Simulation summary

When the (10-10) surface of Zr3PtNi2Zn3 in P-62m (12.0 Å film) is calculated with PBEsol+DMFT, the electronic specific heat coefficient is 17.748 mJ/(mol K²).
We ran PBEsol+DMFT on ScNiGa2 in Cmcm and found that its electronic specific heat coefficient is 3.432 mJ/(mol K²).